La$_{3}$FeO$_{7}$ (space group Cmcm); DFT-HSE06; computed band gap: 0.27 eV